Simulation summary

HfMoI2Br5 (space group Pc) by r²SCAN+U+rVV10 -> unit cell volume (Z = 2) 657.9 Å³
Sn3Ge2 (space group P4/mbm) by revTPSS -> unit cell volume 231.4 Å³, number of formula units Z 2
orthorhombic Sb2AsF9 (space group Ama2, No. 40) by DFT-r2SCAN -> unit cell volume (48 atoms) 796.3 Å³
tetragonal GdCuOSe (space group P4/nmm, No. 129) by DFT-r2SCAN -> unit cell volume 133.6 Å³, number of formula units Z 2
cubic Mn6ZnInC2 (space group Fm-3m, No. 225) by DFT-r2SCAN -> unit cell volume (Z = 4) 524.0 Å³, volume per atom 13.10 Å³
Cd6Au (space group R-3) by HSE12s -> unit cell volume (hexagonal axes, 21 atoms) 448.2 Å³
hexagonal CaMn2Ni3 (space group P6/mmm, No. 191) by DFT-r2SCAN -> unit cell volume (Z = 1) 90.96 Å³
TiRh (space group P4/mmm) by DFT-PBEsol -> unit cell volume (Z = 1) 28.82 Å³, volume per atom 14.41 Å³
rhombohedral W3Ta (space group R-3m, No. 166) by PET-OMat-S (machine-learned potential) -> unit cell volume (hexagonal axes) 199.0 Å³, number of formula units Z 3
tetragonal Ca2Rh5ZnB2 (space group P4/mbm, No. 127) by DFT-r2SCAN -> unit cell volume 276.8 Å³, number of atoms in the cell 20
KAg2PS4 (space group I-42m) by revPBE -> unit cell volume (16 atoms) 394.2 Å³
MgZnO2 (space group P3m1) by revPBE -> unit cell volume 152.0 Å³, number of atoms in the cell 12